| compound | symmetry | functional | result |
|---|---|---|---|
| monoclinic CaRuF5 (calcium ruthenium fluoride) | P21/c | r2SCAN | elastic stiffness constant C46 15.8 GPa |
| hexagonal TbMn6Ge6 (terbium manganese germanide) | P6/mmm | r2SCAN | elastic stiffness constant C11 263 GPa; elastic stiffness constant C12 64.7 GPa; elastic stiffness constant C13 56.3 GPa; elastic stiffness constant C33 318 GPa; elastic stiffness constant C44 83.0 GPa |
| triclinic ScPSe3S | P-1 | r2SCAN+rVV10 | elastic stiffness constant C11 81.0 GPa; elastic stiffness constant C12 7.2 GPa; elastic stiffness constant C13 11.5 GPa; elastic stiffness constant C22 59.3 GPa; elastic stiffness constant C23 6.8 GPa; elastic stiffness constant C33 25.0 GPa |
| Heusler Ni2TiAl | - | r2SCAN | elastic stiffness constant C11 237 GPa; elastic stiffness constant C12 153 GPa; elastic stiffness constant C44 102 GPa |